Computed values

Mo4Rh8Co3Ir (Cm) was studied in DFT-PBEsol (remark: another spin order may be lower), where its net magnetic moment equals 1.87 μB per formula unit.
Ti3Cu4 (I4/mmm) was studied in BEEF-vdW, where its net magnetic moment equals 0.43 μB per formula unit.
Within DFT (r2SCAN), Ag2Nb3O7F3 (P2_1) is found to have a net magnetic moment of 0.00 μB per formula unit.
Within DFT (r2SCAN), Ca2HfO4 (P-62m) is found to have a net magnetic moment of 0.00 μB per formula unit.
Within DFT (r2SCAN), Sc16AuGe11 (P-4) (remark: the magnetic order is undecided) is found to have a net magnetic moment of 1.43 μB per formula unit.
Within DFT (r2SCAN), Ca8Gd15MnO32 (C2/m) (remark: the magnetic order is undecided) is found to have a net magnetic moment of 17.00 μB per formula unit.
CoRu3Ni2Si3 (I-4m2) was studied in DFT (r2SCAN) (remark: another spin order may be lower), where its net magnetic moment equals 3.81 μB per formula unit.
ZrCo4Ge2 (P4_2/mnm) was studied in DFT (r2SCAN), where its net magnetic moment equals 6.35 μB per formula unit.
Pt3Pb2 (P-3m1) was studied in r²SCAN+rVV10, where its net magnetic moment equals 0.00 μB per formula unit.
Within DFT-PBE, CuB6S3 (C2/m) is found to have a net magnetic moment of 0.00 μB per formula unit.
Within r²SCAN+rVV10, KBiPt2O6 (Cm) is found to have a net magnetic moment of 0.00 μB per formula unit.
Within DFT (r2SCAN), V2InSn2 (Cmce) is found to have a net magnetic moment of 0.00 μB per formula unit.
Within DFT (r2SCAN), IrSn2Si (P2_1/c) is found to have a net magnetic moment of 0.00 μB per formula unit.
Within DFT-PBEsol, MnCoAl (P4/nmm) (remark: another spin order may be lower) is found to have a net magnetic moment of 1.53 μB per formula unit.
ZnN2H4Te (P2_1) was studied in r²SCAN+D4, where its net magnetic moment equals 0.00 μB per formula unit.
SrPd2Al2 (I4/mmm) was studied in DFT (r2SCAN), where its net magnetic moment equals 0.00 μB per formula unit.
Within DFT (r2SCAN), NaLiMgSiTe4 (I-4) is found to have a net magnetic moment of 0.00 μB per formula unit.
Within PBE+U, Mn2FeAs2O8 (P2_1/c) is found to have a net magnetic moment of 0.00 μB per formula unit.
MoF3 (R-3c) was studied in r²SCAN+rVV10 (remark: not the ground state; doubtful: it relaxed to a cell whose proportions differ from the given one's by over 8%), where its net magnetic moment equals 3.0 μB per formula unit.
TaCoIr (Imma) was studied in AM05 (remark: another spin order may be lower), where its net magnetic moment equals 0.71 μB per formula unit.
Within DFT (r2SCAN), Sr3Ca2 (R-3m) is found to have a net magnetic moment of 0.00 μB per formula unit.
Within DFT-PBEsol, wolframite-type MnMoO4 (remark: not the ground state) is found to have a net magnetic moment of 4.98 μB per formula unit.
Within r²SCAN+rVV10, Hf3N4 (R-3m) is found to have a net magnetic moment of 0.00 μB per formula unit.
BONH2 (Cc) was studied in DFT (r2SCAN), where its net magnetic moment equals 0.00 μB per formula unit.
Zr2VS2Se4 (P3m1) was studied in rev-vdW-DF2 (remark: another spin order may be lower), where its net magnetic moment equals 1.07 μB per formula unit.
Cd2VCl6 (R-3) was studied in DFT-PBE, where its net magnetic moment equals 0.00 μB per formula unit.
Within r²SCAN+U+rVV10, MnF3 (Pnma) is found to have a net magnetic moment of 4.0 μB per formula unit.
Within r²SCAN+U+rVV10, MnPoBr6 (C2) (remark: the magnetic order is undecided) is found to have a net magnetic moment of 0.00 μB per formula unit.
Within DFT (r2SCAN), Rb3La2PuO6 (C2/m) is found to have a net magnetic moment of 0.00 μB per formula unit.
Within DFT (r2SCAN), NaIrSe2 (Fd-3m) is found to have a net magnetic moment of 0.00 μB per formula unit.
As2Se3 (C2/m) was studied in r²SCAN+rVV10, where its net magnetic moment equals 0.00 μB per formula unit.
Within DFT (r2SCAN), Li2Cu3Al (P-62m) is found to have a net magnetic moment of 0.00 μB per formula unit.